Calculated properties

With r²SCAN, we obtain for Zn$_2$Ga$_6$Sn (P4/mmm) a zinc 3d occupation number per atom of 9.9, a centre of gravity of the occupied Zn 3d states with respect to the Fermi energy of -7.79 eV, a gallium 4s occupation number per atom of 1.2, a centre of gravity of the occupied Ga 4s states with respect to the Fermi energy of -5.49 eV, a gallium 4p occupation number per atom of 2.0 and a centre of gravity of the occupied Ga 4p states with respect to the Fermi energy of -4.33 eV. With r²SCAN, we obtain for Ir-193 Mossbauer data on Sc$_3$IrZn (Cmcm) an Ir isomer shift relative to Ir metal of 2.03 mm/s. With HSE, we obtain for a N monovacancy in Ca$_3$BN$_3$ (P4/mmm) (crystallographic site 1c, frac. coords. [0.5, 0.5, 0]) (remark: further charges may be stable) a (2+/+) thermodynamic transition level above the valence band edge of 0.84 eV, a (2+/+) thermodynamic transition level below the conduction band edge of 0.49 eV, a (+/0) thermodynamic transition level above the valence band edge of 1.30 eV and a (+/0) thermodynamic transition level below the conduction band edge of 0.02 eV. With r²SCAN, we obtain for Hf$_6$ZnSn$_2$ (P-62m) (remark: metallic, and in good metals electrons carry most of the heat) a B/G ratio of 1.79, a longitudinal acoustic velocity of 4.23 km s⁻¹, a shear sound velocity of 2.39 km s⁻¹, an average elastic wave velocity v$_m$ of 2.66 km s⁻¹, a θ$_{Debye}$ of 286 K and a glass limit of κ$_{lat}$ of 0.65 W m-1 K-1. Calculations on inverse spinel dimagnesium titanate (Imma) (+3% biaxial strain parallel to (001), zero out-of-plane strain) with B3LYP yield a theoretical E$_g$ of 4.52 eV. Calculations on CoCu$_{11}$ (C2/m) ((010) plane strained biaxially by +3%) with r²SCAN yield a longest Co–neighbour distance in the first coordination sphere of 2.612 Å and a relative change in the (010) interplanar spacing of -2.182 %. With r²SCAN+D3(BJ), we obtain for AgS$_2$O$_5$ (C2/c) a ρ of 3.433 g cm⁻³, an average nearest-neighbor distance of 1.595 Å, a lattice parameter a of 12.42 Å, a b lattice parameter of 5.530 Å, a unit-cell parameter c of 7.570 Å and a conventional-cell β of 110.4 °. Calculations on YCuSe2 (P21/c) with r²SCAN yield an yttrium 4d occupation number per atom of 1.8, a copper 3d occupation number per atom of 9.8, an occupied Cu 3d band centre relative to the VBM of -2.16 eV, a selenium 4p occupation number per atom of 4.8 and an occupied Se 4p band centre relative to the VBM of -3.15 eV. Calculations on Na4Fe2(PO4)3 (R-3c) with r²SCAN+U shifted to the HSE06 gap yield a n(E ⊥ c) at 589 nm of 1.74 and a refractive index at 589 nm for light polarized along c of 1.48. With r²SCAN, we obtain for LaCuPF (P4/nmm) an absorption cross section per unit volume of a small sphere in water from 400 to 700 nm of 9.3 μm²/μm³ and an absorption cross section per unit volume of a small sphere in water from 700 to 1350 nm of 1.5 μm²/μm³. With r²SCAN, we obtain for La$_3$Ag$_4$Si$_4$ (Immm) a principal EFG component V$_{zz}$ at the Ag site of -3.90 ×10²¹ V/m² and an electric field gradient asymmetry η at the silver nucleus of 0.38. With r²SCAN+rVV10 and r²SCAN, we obtain for W$_3$Te$_4$Se$_2$ (P3m1) a mean longitudinal optical phonon energy of 26 meV. Calculations on the tetragonal MgF$_2$(110)/orthorhombic RuSb$_2$(010) interface with r²SCAN+rVV10 yield a work of separation of 0.210 J m⁻², a shortest interfacial contact distance of 2.42 Å and a dipole potential step across the interface of -0.180 eV. Calculations on Ba$_3$Al$_2$Ge$_2$ (Immm) with r²SCAN yield an Im ε$_{inter}$ at ħω = 0.5 eV of 5.8, an Im ε$_{inter}$ at ħω = 0.75 eV of 7.0, an Im ε$_{inter}$ at ħω = 1 eV of 11, an Im ε$_{inter}$ at ħω = 1.25 eV of 10, an Im ε$_{inter}$ at ħω = 1.5 eV of 12 and an Im ε$_{inter}$ at ħω = 2 eV of 14. Calculations on CaEuH$_2$I$_2$ (P4mm) with HSE yield a theoretical E$_g$ of 2.62 eV. With revPBE, we obtain for L12-ordered Mn$_3$Ir a Mn spin magnetic moment m$_s$ of 2.86 Bohr magnetons. Experiment gives Mn3Ir (Pm-3m) an ordered moment of 2.6 μB (L12 (AuCu3 type), for Mn). With r²SCAN, we obtain for Cs$_2$PbO$_3$ (Cmcm) (remark: without LO-TO splitting) a highest phonon wavenumber at q = 0 (without LO–TO splitting) of 583 1/cm. Calculations on trizinc diphosphate (P-1) with r²SCAN yield a formation energy of -2.12 eV atom⁻¹. In the lab, Zn3(PO4)2 (phase not stated) shows a formation enthalpy of -2892 kJ/mol (298 K). With r²SCAN with HSE06 band edges, we obtain for Cl on the O site in Ca$_4$Ta$_2$O$_9$ (P2$_1$/c) (4e site, x = 0.17, y = 0.17, z = 0.55, in the growth limit that most favours the defect) (remark: further charges may be stable) a defect formation energy ΔH$_D$,q (q = +1, E$_F$ = E$_V$) of -2.27 eV and a defect formation energy ΔH$_D$,q (q = 0, E$_F$ = E$_V$) of 2.54 eV. Calculations on Zr$_3$PdO (Cmcm) with r²SCAN yield an Im ε$_{inter}$ at ħω = 3 eV of 10 and an Im ε$_{inter}$ at ħω = 5 eV of 8.4. Calculations on CaCr2(PO4)2 (P-1) with HSE yield a theoretical E$_g$ of 3.91 eV. With r²SCAN, we obtain for Na$_5$GdMo$_4$O$_{16}$ (I4$_1$/a) (300 K) an ω at 50% κ$_{ph}$ accumulation (100 nm grains) of 42 1/cm and an ω at 90% κ$_{ph}$ accumulation (100 nm grains) of 165 1/cm. With MACE-MPA-0 (machine-learned potential), we obtain for Ba2Ni2Al (Immm) a V/N of 27.1 A^3/atom. Calculations on Sn-119 Mossbauer data on Y$_3$CoSn (P2$_1$/m) with r²SCAN yield a Sn isomer shift relative to CaSnO$_3$ or SnO$_2$ of 1.74 mm/s, a quadrupole splitting ΔE$_Q$ of Sn of 0.25 mm/s, a principal EFG component V$_{zz}$ at the Sn site of -2.64 ×10²¹ V/m² and an electric field gradient asymmetry η at the tin nucleus of 0.89. Calculations on K$_2$VH$_2$F$_8$ (P2$_1$/c) with r²SCAN+U yield an E$_{hull}$ of 0.0 meV per atom and a ρ of 2.64 g cm⁻³. Calculations on a neutral O monovacancy in Ba$_2$WInO$_6$ (Fm-3m) (30 atoms per supercell) with r²SCAN yield an average outward movement of the atoms coordinating the defect site of -0.149 Å and a maximum change in position of a host atom of 0.352 Å. Calculations on neutral Zn on the Sc site (site 3 of 3) in Sc$_6$ZnGeN$_8$ (P-42m) (32 atoms per supercell) with HSE yield a theoretical gap between the highest occupied and lowest unoccupied levels of 0.000 eV. With r²SCAN, we obtain for Ag$_2$Au$_2$Zn (Cmc2$_1$) a V/N of 17.2 A^3/atom. Calculations on the ferroelectric orthorhombic ZrO$_2$(110)/cubic LaAlO$_3$(110) interface with r²SCAN+rVV10 yield a work of separation of 2.27 J m⁻², a shortest interfacial contact distance of 2.03 Å and a dipole potential step across the interface of -0.56 eV. With r²SCAN with HSE06 band edges, we obtain for Nd on the Cu site in CuScS$_2$ (P3m1) (under the most favorable growth conditions for the defect) (remark: further charges may be stable) a defect formation energy ΔH$_D$,q (q = +2, E$_F$ = E$_V$) of 1.05 eV and a defect formation energy ΔH$_D$,q (q = +1, E$_F$ = E$_V$) of 2.80 eV. Calculations on HgBeSe$_2$ (Pna2$_1$) with r²SCAN yield a high-frequency edge of the phonon DOS of 511 1/cm, a frequency of the uppermost LO branch as q → 0 of 511 1/cm, an average phonon frequency ⟨ω⟩ of 203 1/cm, a Θ$_D$ from the first moment of the phonon DOS of 390 K, a largest frequency gap in the phonon band structure of 211 1/cm and a ZPVE of 37.8 meV per atom. Calculations on a free-standing 2D crystal of SnPtO$_4$ (C2/m) (number of layers: 3) with LDA yield a surface IP of 7.70 eV.